Simulation summary

We ran DFT (r2SCAN) on β-CeZnPO (temperature: 300 K) and found that its phononic part of the thermal conductivity is 7.6 W m⁻¹ K⁻¹, its monoisotopic lattice thermal conductivity is 7.7 W m⁻¹ K⁻¹, its phonon thermal conductivity for a grain size of 100 nm is 4.1 W m⁻¹ K⁻¹, its phonon thermal diffusivity D_ph is 3.6 mm²/s, its isochoric heat capacity per unit volume is 2.08 MJ/(m³ K) and its heat-capacity-weighted anharmonic phonon linewidth as a percentage of frequency is 2.5.
When BiPtSbO₆ (P3̄1c) (temperature: 600 K) is calculated with DFT (r2SCAN), the lattice thermal conductivity along the a axis is 4.2 W m⁻¹ K⁻¹, the κ_L along b is 4.2 W m⁻¹ K⁻¹ and the phonon thermal conductivity parallel to c is 3.1 W m⁻¹ K⁻¹.
We ran DFT (r2SCAN) on KCuF₃ (P4/mbm) (temperature: 300 K) and found that its phononic part of the thermal conductivity is 2.1 W m⁻¹ K⁻¹, its monoisotopic lattice thermal conductivity is 2.1 W m⁻¹ K⁻¹, its phonon thermal conductivity for a grain size of 100 nm is 1.9 W m⁻¹ K⁻¹, its phonon thermal diffusivity D_ph is 0.74 mm²/s, its isochoric heat capacity per unit volume is 2.79 MJ/(m³ K) and its heat-capacity-weighted anharmonic phonon linewidth as a percentage of frequency is 5.9.
When TbCrTeO₆ (P3̄1c) (temperature: 600 K) is calculated with r2SCAN+U, the phononic part of the thermal conductivity is 5.4 W m⁻¹ K⁻¹, the monoisotopic lattice thermal conductivity is 5.4 W m⁻¹ K⁻¹, the phonon thermal conductivity for a grain size of 100 nm is 4.1 W m⁻¹ K⁻¹, the phonon thermal diffusivity D_ph is 1.8 mm²/s, the isochoric heat capacity per unit volume is 3.06 MJ/(m³ K) and the heat-capacity-weighted anharmonic phonon linewidth as a percentage of frequency is 1.8.
When Lu₂ZnO₄ (C2/m) (temperature: 300 K) is calculated with DFT (r2SCAN), the phononic part of the thermal conductivity is 3.4 W m⁻¹ K⁻¹, the monoisotopic lattice thermal conductivity is 3.4 W m⁻¹ K⁻¹, the phonon thermal conductivity for a grain size of 100 nm is 2.3 W m⁻¹ K⁻¹, the phonon thermal diffusivity D_ph is 1.3 mm²/s, the isochoric heat capacity per unit volume is 2.53 MJ/(m³ K) and the heat-capacity-weighted anharmonic phonon linewidth as a percentage of frequency is 3.8.
When CaY₃Mn₄O₁₂ (Pm) (temperature: 600 K) is calculated with r2SCAN+U (remark: metallic, and in good metals electrons carry most of the heat; the lattice part leaves out scattering by electrons, so may be too high), the lattice thermal conductivity along the a axis is 2.9 W m⁻¹ K⁻¹, the κ_L along b is 3.1 W m⁻¹ K⁻¹ and the phonon thermal conductivity parallel to c is 2.7 W m⁻¹ K⁻¹.
When AgInSiSe₄ (I4̄) (temperature: 300 K) is calculated with r2SCAN+rVV10, the phononic part of the thermal conductivity is 2.1 W m⁻¹ K⁻¹, the monoisotopic lattice thermal conductivity is 2.1 W m⁻¹ K⁻¹, the phonon thermal conductivity for a grain size of 100 nm is 1.2 W m⁻¹ K⁻¹, the phonon thermal diffusivity D_ph is 1.4 mm²/s, the isochoric heat capacity per unit volume is 1.52 MJ/(m³ K) and the heat-capacity-weighted anharmonic phonon linewidth as a percentage of frequency is 2.2.
We ran r2SCAN+U on alpha-FeF₃ (temperature: 600 K) and found that its lattice thermal conductivity along the a axis is 2.9 W m⁻¹ K⁻¹, its κ_L along b is 2.9 W m⁻¹ K⁻¹ and its phonon thermal conductivity parallel to c is 4.0 W m⁻¹ K⁻¹.
We ran DFT (r2SCAN) on 6H-Ba₃EuRu₂O₉ (temperature: 300 K) and found that its lattice thermal conductivity along the a axis is 1.2 W m⁻¹ K⁻¹, its κ_L along b is 1.2 W m⁻¹ K⁻¹ and its phonon thermal conductivity parallel to c is 1.1 W m⁻¹ K⁻¹.
When Y2BiO2 (I4/mmm) (at 600 K) is calculated with DFT (r2SCAN) (remark: metallic, and in good metals electrons carry most of the heat; the lattice part leaves out scattering by electrons, so may be too high), the lattice thermal conductivity along the a axis is 2.9 W m⁻¹ K⁻¹, the κ_L along b is 2.9 W m⁻¹ K⁻¹ and the phonon thermal conductivity parallel to c is 0.53 W m⁻¹ K⁻¹.
We ran DFT (r2SCAN) on alpha-Li₇VN₄ (temperature: 600 K) and found that its phononic part of the thermal conductivity is 3.2 W m⁻¹ K⁻¹, its monoisotopic lattice thermal conductivity is 3.2 W m⁻¹ K⁻¹, its phonon thermal conductivity for a grain size of 100 nm is 3.0 W m⁻¹ K⁻¹, its phonon thermal diffusivity D_ph is 0.77 mm²/s, its isochoric heat capacity per unit volume is 4.10 MJ/(m³ K) and its heat-capacity-weighted anharmonic phonon linewidth as a percentage of frequency is 7.4.
We ran r2SCAN+rVV10 on Al₃AsSe₃ (Cm) (temperature: 300 K) and found that its lattice thermal conductivity along the a axis is 8.8 W m⁻¹ K⁻¹, its κ_L along b is 17 W m⁻¹ K⁻¹ and its phonon thermal conductivity parallel to c is 8.3 W m⁻¹ K⁻¹.
When BaSrMnS₃ (Pnma) (temperature: 300 K) is calculated with r2SCAN+rVV10, the phononic part of the thermal conductivity is 2.5 W m⁻¹ K⁻¹, the monoisotopic lattice thermal conductivity is 2.5 W m⁻¹ K⁻¹, the phonon thermal conductivity for a grain size of 100 nm is 1.8 W m⁻¹ K⁻¹, the phonon thermal diffusivity D_ph is 1.6 mm²/s, the isochoric heat capacity per unit volume is 1.53 MJ/(m³ K) and the heat-capacity-weighted anharmonic phonon linewidth as a percentage of frequency is 1.6.
We ran DFT (r2SCAN) on FeGa₃ (P4₂/mnm) (temperature: 600 K) and found that its phononic part of the thermal conductivity is 3.0 W m⁻¹ K⁻¹, its monoisotopic lattice thermal conductivity is 3.0 W m⁻¹ K⁻¹, its phonon thermal conductivity for a grain size of 100 nm is 2.2 W m⁻¹ K⁻¹, its phonon thermal diffusivity D_ph is 1.1 mm²/s, its isochoric heat capacity per unit volume is 2.61 MJ/(m³ K) and its heat-capacity-weighted anharmonic phonon linewidth as a percentage of frequency is 2.6.
When BaSrAl₄O₈ (Imm2) (temperature: 300 K) is calculated with DFT (r2SCAN), the phononic part of the thermal conductivity is 3.7 W m⁻¹ K⁻¹, the monoisotopic lattice thermal conductivity is 3.7 W m⁻¹ K⁻¹, the phonon thermal conductivity for a grain size of 100 nm is 2.9 W m⁻¹ K⁻¹, the phonon thermal diffusivity D_ph is 1.8 mm²/s, the isochoric heat capacity per unit volume is 2.10 MJ/(m³ K) and the heat-capacity-weighted anharmonic phonon linewidth as a percentage of frequency is 1.7.
When SrSnS₃ (Cmcm) (temperature: 300 K) is calculated with DFT (r2SCAN), the lattice thermal conductivity along the a axis is 5.2 W m⁻¹ K⁻¹, the κ_L along b is 2.5 W m⁻¹ K⁻¹ and the phonon thermal conductivity parallel to c is 3.8 W m⁻¹ K⁻¹.
When ZnNiScO₄ (C2/c) (temperature: 300 K) is calculated with r2SCAN+U, the lattice thermal conductivity along the a axis is 16 W m⁻¹ K⁻¹, the κ_L along b is 16 W m⁻¹ K⁻¹ and the phonon thermal conductivity parallel to c is 13 W m⁻¹ K⁻¹.
When CaLaGaO₄ (Pnma) (temperature: 300 K) is calculated with DFT (r2SCAN), the phononic part of the thermal conductivity is 6.6 W m⁻¹ K⁻¹, the monoisotopic lattice thermal conductivity is 6.7 W m⁻¹ K⁻¹, the phonon thermal conductivity for a grain size of 100 nm is 4.0 W m⁻¹ K⁻¹, the phonon thermal diffusivity D_ph is 3.1 mm²/s, the isochoric heat capacity per unit volume is 2.17 MJ/(m³ K) and the heat-capacity-weighted anharmonic phonon linewidth as a percentage of frequency is 1.6.
When PbGe(PO4)2 (C2/c) (at 600 K) is calculated with DFT (r2SCAN), the lattice thermal conductivity along the a axis is 0.89 W m⁻¹ K⁻¹, the κ_L along b is 1.4 W m⁻¹ K⁻¹ and the phonon thermal conductivity parallel to c is 1.1 W m⁻¹ K⁻¹.
When CaMnO₃ (Pnma) (temperature: 300 K) is calculated with r2SCAN+U, the lattice thermal conductivity along the a axis is 9.0 W m⁻¹ K⁻¹, the κ_L along b is 8.9 W m⁻¹ K⁻¹ and the phonon thermal conductivity parallel to c is 8.5 W m⁻¹ K⁻¹. Measurements on it find a thermal conductivity of 3.5 W/(m K) (orthorhombic perovskite, undoped, approximate).
We ran DFT (r2SCAN) on CaP₂N₄ (Cc) (temperature: 600 K) and found that its phononic part of the thermal conductivity is 3.9 W m⁻¹ K⁻¹, its monoisotopic lattice thermal conductivity is 3.9 W m⁻¹ K⁻¹, its phonon thermal conductivity for a grain size of 100 nm is 3.4 W m⁻¹ K⁻¹, its phonon thermal diffusivity D_ph is 1.3 mm²/s, its isochoric heat capacity per unit volume is 2.98 MJ/(m³ K) and its heat-capacity-weighted anharmonic phonon linewidth as a percentage of frequency is 2.4.
When zircon-type SmVO₄ (temperature: 600 K) is calculated with DFT (r2SCAN), the lattice thermal conductivity along the a axis is 4.0 W m⁻¹ K⁻¹, the κ_L along b is 4.0 W m⁻¹ K⁻¹ and the phonon thermal conductivity parallel to c is 5.2 W m⁻¹ K⁻¹.
We ran r2SCAN+rVV10 on CuIn2PSe2 (I-4m2) (at 300 K) and found that its phononic part of the thermal conductivity is 9.5 W m⁻¹ K⁻¹, its monoisotopic lattice thermal conductivity is 9.6 W m⁻¹ K⁻¹, its phonon thermal conductivity for a grain size of 100 nm is 3.6 W m⁻¹ K⁻¹, its phonon thermal diffusivity D_ph is 6.0 mm²/s, its isochoric heat capacity per unit volume is 1.58 MJ/(m³ K) and its heat-capacity-weighted anharmonic phonon linewidth as a percentage of frequency is 2.8.
When Mg₂Si₂AsP₃ (C2) (temperature: 300 K) is calculated with DFT (r2SCAN), the phononic part of the thermal conductivity is 20 W m⁻¹ K⁻¹, the monoisotopic lattice thermal conductivity is 20 W m⁻¹ K⁻¹, the phonon thermal conductivity for a grain size of 100 nm is 8.3 W m⁻¹ K⁻¹, the phonon thermal diffusivity D_ph is 12 mm²/s, the isochoric heat capacity per unit volume is 1.63 MJ/(m³ K) and the heat-capacity-weighted anharmonic phonon linewidth as a percentage of frequency is 0.62.
When Ca5As4P4 (C2/m) (at 300 K) is calculated with DFT (r2SCAN), the phononic part of the thermal conductivity is 3.4 W m⁻¹ K⁻¹, the monoisotopic lattice thermal conductivity is 3.4 W m⁻¹ K⁻¹, the phonon thermal conductivity for a grain size of 100 nm is 2.4 W m⁻¹ K⁻¹, the phonon thermal diffusivity D_ph is 2.1 mm²/s, the isochoric heat capacity per unit volume is 1.59 MJ/(m³ K) and the heat-capacity-weighted anharmonic phonon linewidth as a percentage of frequency is 2.1.
We ran DFT (r2SCAN) on Bi2O2(SO4) (C2/c) (at 300 K) and found that its phononic part of the thermal conductivity is 1.3 W m⁻¹ K⁻¹, its monoisotopic lattice thermal conductivity is 1.3 W m⁻¹ K⁻¹, its phonon thermal conductivity for a grain size of 100 nm is 1.2 W m⁻¹ K⁻¹, its phonon thermal diffusivity D_ph is 0.55 mm²/s, its isochoric heat capacity per unit volume is 2.33 MJ/(m³ K) and its heat-capacity-weighted anharmonic phonon linewidth as a percentage of frequency is 6.9.
When monoclinic KGdW₂O₈ (temperature: 600 K) is calculated with DFT (r2SCAN), the lattice thermal conductivity along the a axis is 1.4 W m⁻¹ K⁻¹, the κ_L along b is 1.2 W m⁻¹ K⁻¹ and the phonon thermal conductivity parallel to c is 1.9 W m⁻¹ K⁻¹.
When HfZrON₂ (I4mm) (temperature: 300 K) is calculated with DFT (r2SCAN), the lattice thermal conductivity along the a axis is 25 W m⁻¹ K⁻¹, the κ_L along b is 25 W m⁻¹ K⁻¹ and the phonon thermal conductivity parallel to c is 13 W m⁻¹ K⁻¹.
When wurtzite-derived Zn₂PN₃ (temperature: 300 K) is calculated with DFT (r2SCAN), the lattice thermal conductivity along the a axis is 30 W m⁻¹ K⁻¹, the κ_L along b is 27 W m⁻¹ K⁻¹ and the phonon thermal conductivity parallel to c is 34 W m⁻¹ K⁻¹.
When Ba2MgAs2 (Cmc21) (at 300 K) is calculated with r2SCAN+rVV10, the phononic part of the thermal conductivity is 2.1 W m⁻¹ K⁻¹, the monoisotopic lattice thermal conductivity is 2.1 W m⁻¹ K⁻¹, the phonon thermal conductivity for a grain size of 100 nm is 1.4 W m⁻¹ K⁻¹, the phonon thermal diffusivity D_ph is 1.7 mm²/s, the isochoric heat capacity per unit volume is 1.24 MJ/(m³ K) and the heat-capacity-weighted anharmonic phonon linewidth as a percentage of frequency is 1.7.
When CaFeGaO₄ (Cmcm) (temperature: 300 K) is calculated with r2SCAN+U, the lattice thermal conductivity along the a axis is 14 W m⁻¹ K⁻¹, the κ_L along b is 10 W m⁻¹ K⁻¹ and the phonon thermal conductivity parallel to c is 28 W m⁻¹ K⁻¹.
When Dy4B6O15 (C2/c) (at 300 K) is calculated with DFT (r2SCAN), the phononic part of the thermal conductivity is 4.1 W m⁻¹ K⁻¹, the monoisotopic lattice thermal conductivity is 4.1 W m⁻¹ K⁻¹, the phonon thermal conductivity for a grain size of 100 nm is 3.1 W m⁻¹ K⁻¹, the phonon thermal diffusivity D_ph is 1.6 mm²/s, the isochoric heat capacity per unit volume is 2.57 MJ/(m³ K) and the heat-capacity-weighted anharmonic phonon linewidth as a percentage of frequency is 1.6.